{"compound": "Ga0.875In0.125As–In0.3125Al0.125Ga0.5625As0.875P0.125 heterointerface on a (001) GaAs substrate", "method": "HSE06 + SOC", "conduction-band offset (In0.3125Al0.125Ga0.5625As0.875P0.125 minus Ga0.875In0.125As) [eV]": 0.0788, "valence-band offset (Ga0.875In0.125As minus In0.3125Al0.125Ga0.5625As0.875P0.125) [eV]": 0.0591, "calculated energy gap of Ga0.875In0.125As [eV]": 1.09, "calculated energy gap of In0.3125Al0.125Ga0.5625As0.875P0.125 [eV]": 1.23}
{"compound": "germanium–Ge0.75Si0.25 heterointerface on a (110) Ge substrate", "method": "HSE06 + SOC", "conduction-band offset (Ge0.75Si0.25 minus Ge) [eV]": -0.0311, "valence-band offset (Ge minus Ge0.75Si0.25) [eV]": 0.165, "calculated energy gap of Ge [eV]": 0.716, "calculated energy gap of Ge0.75Si0.25 [eV]": 0.850}
{"compound": "ZnTe0.0625S0.9375–germanium heterointerface on a (110) AlAs0.25P0.75 substrate", "method": "HSE06 + SOC", "remark": "this method failed a lab check: barrier for electrons", "conduction-band offset (Ge minus ZnTe0.0625S0.9375) [eV]": -0.246}
{"compound": "GaP0.5625As0.4375–In0.25Al0.3125Ga0.4375P heterointerface on a (001) GaAs substrate", "method": "HSE06 + SOC", "conduction-band offset (In0.25Al0.3125Ga0.4375P minus GaP0.5625As0.4375) [eV]": -0.110, "valence-band offset (GaP0.5625As0.4375 minus In0.25Al0.3125Ga0.4375P) [eV]": 0.383, "calculated energy gap of GaP0.5625As0.4375 [eV]": 1.711, "calculated energy gap of In0.25Al0.3125Ga0.4375P [eV]": 1.984}
{"compound": "cadmium sulfide–Cd0.5625Zn0.4375Se heterointerface on a (001) InP substrate", "method": "HSE06 + SOC", "conduction-band offset (Cd0.5625Zn0.4375Se minus CdS) [eV]": 0.146, "valence-band offset (CdS minus Cd0.5625Zn0.4375Se) [eV]": -0.554, "calculated energy gap of CdS [eV]": 2.092, "calculated energy gap of Cd0.5625Zn0.4375Se [eV]": 1.684}
{"compound": "Ga0.5Al0.5N–gallium nitride heterointerface on a (0001) Ga0.5Al0.5N substrate", "method": "HSE06 + SOC", "conduction-band offset (GaN minus Ga0.5Al0.5N) [eV]": -0.576, "calculated energy gap of Ga0.5Al0.5N [eV]": 4.297, "calculated energy gap of GaN [eV]": 3.288}
{"compound": "In0.4375Ga0.5625P0.1875Sb0.8125–In0.75Ga0.25As0.5625Sb0.4375 heterointerface on a (001) In0.1875Ga0.8125Sb substrate", "method": "HSE06 + SOC", "conduction-band offset (In0.75Ga0.25As0.5625Sb0.4375 minus In0.4375Ga0.5625P0.1875Sb0.8125) [eV]": -0.394, "valence-band offset (In0.4375Ga0.5625P0.1875Sb0.8125 minus In0.75Ga0.25As0.5625Sb0.4375) [eV]": 0.188, "calculated energy gap of In0.4375Ga0.5625P0.1875Sb0.8125 [eV]": 0.325, "calculated energy gap of In0.75Ga0.25As0.5625Sb0.4375 [eV]": 0.119}
{"compound": "aluminum antimonide–gallium antimonide heterointerface on a (001) AlSb substrate", "method": "HSE06 + SOC", "conduction-band offset (GaSb minus AlSb) [eV]": -0.569, "valence-band offset (AlSb minus GaSb) [eV]": -0.508, "calculated energy gap of AlSb [eV]": 1.543, "calculated energy gap of GaSb [eV]": 0.466, "observed": "the interface of GaSb with AlSb: conduction band offset 0.487 eV (AlSb's edge is the higher, 300 K), valence band offset 0.4 eV (in size)"}
{"compound": "AlP0.4375As0.5625–In0.25Al0.75As0.25P0.75 heterointerface on a (001) GaAs substrate", "method": "HSE06 + SOC", "conduction-band offset (In0.25Al0.75As0.25P0.75 minus AlP0.4375As0.5625) [eV]": 0.086, "valence-band offset (AlP0.4375As0.5625 minus In0.25Al0.75As0.25P0.75) [eV]": -0.002, "calculated energy gap of AlP0.4375As0.5625 [eV]": 1.914, "calculated energy gap of In0.25Al0.75As0.25P0.75 [eV]": 1.998}
{"compound": "lanthanum scandate–Ba0.5Pb0.5Hf0.75Ti0.25O3 heterointerface on a (001) PrScO3 substrate", "method": "a dielectric-dependent hybrid + SOC", "remark": "this method failed a lab check: barrier for electrons", "conduction-band offset (Ba0.5Pb0.5Hf0.75Ti0.25O3 minus LaScO3) [eV]": -1.884}
{"compound": "SrSn0.5Zr0.5O3–lead metastannate heterointerface on a (001) LaLuO3 substrate", "method": "a dielectric-dependent hybrid + SOC", "remark": "this method failed a lab check: barrier for electrons", "conduction-band offset (PbSnO3 minus SrSn0.5Zr0.5O3) [eV]": -2.374}
{"compound": "In0.125Al0.3125Ga0.5625P–aluminum phosphide heterointerface on a (001) GaP substrate", "method": "HSE06 + SOC", "conduction-band offset (AlP minus In0.125Al0.3125Ga0.5625P) [eV]": -0.377, "valence-band offset (In0.125Al0.3125Ga0.5625P minus AlP) [eV]": 0.496, "calculated energy gap of In0.125Al0.3125Ga0.5625P [eV]": 2.085, "calculated energy gap of AlP [eV]": 2.204}
{"compound": "Ga0.1875Al0.8125Sb–AlSb0.9375As0.0625 heterointerface on a (110) InAs substrate", "method": "HSE06 + SOC", "conduction-band offset (AlSb0.9375As0.0625 minus Ga0.1875Al0.8125Sb) [eV]": -0.0172, "valence-band offset (Ga0.1875Al0.8125Sb minus AlSb0.9375As0.0625) [eV]": 0.137, "calculated energy gap of Ga0.1875Al0.8125Sb [eV]": 1.31, "calculated energy gap of AlSb0.9375As0.0625 [eV]": 1.43}
{"compound": "aluminum arsenide–Ga0.8125Al0.1875As heterointerface on a (001) GaAs substrate", "method": "HSE06 + SOC", "conduction-band offset (Ga0.8125Al0.1875As minus AlAs) [eV]": 0.042, "valence-band offset (AlAs minus Ga0.8125Al0.1875As) [eV]": -0.479, "calculated energy gap of AlAs [eV]": 1.971, "calculated energy gap of Ga0.8125Al0.1875As [eV]": 1.534}
{"compound": "indium arsenide–In0.125Al0.625Ga0.25As0.4375Sb0.5625 heterointerface on a (001) InP substrate", "method": "HSE06 + SOC", "conduction-band offset (In0.125Al0.625Ga0.25As0.4375Sb0.5625 minus InAs) [eV]": 1.21, "valence-band offset (InAs minus In0.125Al0.625Ga0.25As0.4375Sb0.5625) [eV]": -0.118, "calculated energy gap of InAs [eV]": 0.319, "calculated energy gap of In0.125Al0.625Ga0.25As0.4375Sb0.5625 [eV]": 1.41}
{"compound": "In0.8125Al0.0625Ga0.125As/In0.1875Ga0.8125Sb on GaSb(001)", "method": "HSE06 + SOC", "conduction-band offset (In0.1875Ga0.8125Sb minus In0.8125Al0.0625Ga0.125As) [eV]": 0.720, "valence-band offset (In0.8125Al0.0625Ga0.125As minus In0.1875Ga0.8125Sb) [eV]": -0.614, "calculated energy gap of In0.8125Al0.0625Ga0.125As [eV]": 0.319, "calculated energy gap of In0.1875Ga0.8125Sb [eV]": 0.425}
{"compound": "Al0.9375Ga0.0625As0.9375Sb0.0625/Al0.6875Ga0.3125As0.875Sb0.125 on GaAs(001)", "method": "HSE06 + SOC", "conduction-band offset (Al0.6875Ga0.3125As0.875Sb0.125 minus Al0.9375Ga0.0625As0.9375Sb0.0625) [eV]": 0.100, "valence-band offset (Al0.9375Ga0.0625As0.9375Sb0.0625 minus Al0.6875Ga0.3125As0.875Sb0.125) [eV]": -0.262, "calculated energy gap of Al0.9375Ga0.0625As0.9375Sb0.0625 [eV]": 1.788, "calculated energy gap of Al0.6875Ga0.3125As0.875Sb0.125 [eV]": 1.626}
{"compound": "Ga0.875Al0.125Sb–indium arsenide heterointerface on a (110) GaSb substrate", "method": "HSE06 + SOC", "conduction-band offset (InAs minus Ga0.875Al0.125Sb) [eV]": -1.010, "valence-band offset (Ga0.875Al0.125Sb minus InAs) [eV]": 0.550, "calculated energy gap of Ga0.875Al0.125Sb [eV]": 0.714, "calculated energy gap of InAs [eV]": 0.253}
{"compound": "In0.8125Ga0.1875As0.5625P0.4375–Al0.5625In0.4375As heterointerface on a (001) InP substrate", "method": "HSE06 + SOC", "conduction-band offset (Al0.5625In0.4375As minus In0.8125Ga0.1875As0.5625P0.4375) [eV]": 0.507, "valence-band offset (In0.8125Ga0.1875As0.5625P0.4375 minus Al0.5625In0.4375As) [eV]": 0.140, "calculated energy gap of In0.8125Ga0.1875As0.5625P0.4375 [eV]": 0.880, "calculated energy gap of Al0.5625In0.4375As [eV]": 1.53}
{"compound": "In0.4375Ga0.5625Sb/In0.25Al0.75Sb on In0.25Al0.75Sb(001)", "method": "HSE06 + SOC", "conduction-band offset (In0.25Al0.75Sb minus In0.4375Ga0.5625Sb) [eV]": 0.800, "valence-band offset (In0.4375Ga0.5625Sb minus In0.25Al0.75Sb) [eV]": 0.361, "calculated energy gap of In0.4375Ga0.5625Sb [eV]": 0.256, "calculated energy gap of In0.25Al0.75Sb [eV]": 1.42}
{"compound": "In0.4375Ga0.5625As0.75Sb0.25/In0.875Al0.0625Ga0.0625As on InP(001)", "method": "HSE06 + SOC", "conduction-band offset (In0.875Al0.0625Ga0.0625As minus In0.4375Ga0.5625As0.75Sb0.25) [eV]": -0.199, "valence-band offset (In0.4375Ga0.5625As0.75Sb0.25 minus In0.875Al0.0625Ga0.0625As) [eV]": 0.245, "calculated energy gap of In0.4375Ga0.5625As0.75Sb0.25 [eV]": 0.437, "calculated energy gap of In0.875Al0.0625Ga0.0625As [eV]": 0.483}
{"compound": "Ga0.1875In0.8125As–Al0.5In0.5As heterointerface on a (001) In0.625Al0.375As substrate", "method": "HSE06 + SOC", "conduction-band offset (Al0.5In0.5As minus Ga0.1875In0.8125As) [eV]": 0.631, "valence-band offset (Ga0.1875In0.8125As minus Al0.5In0.5As) [eV]": 0.309, "calculated energy gap of Ga0.1875In0.8125As [eV]": 0.412, "calculated energy gap of Al0.5In0.5As [eV]": 1.35}
{"compound": "potassium niobate–strontium zirconate heterointerface on a (001) KNbO3 substrate", "method": "a dielectric-dependent hybrid + SOC", "remark": "this method failed a lab check: barrier for electrons", "conduction-band offset (SrZrO3 minus KNbO3) [eV]": 2.562}
{"compound": "indium phosphide–In0.75Ga0.25As0.25P0.75 heterointerface on a (001) InP substrate", "method": "HSE06 + SOC", "conduction-band offset (In0.75Ga0.25As0.25P0.75 minus InP) [eV]": -0.071, "valence-band offset (InP minus In0.75Ga0.25As0.25P0.75) [eV]": -0.175, "calculated energy gap of InP [eV]": 1.384, "calculated energy gap of In0.75Ga0.25As0.25P0.75 [eV]": 1.138}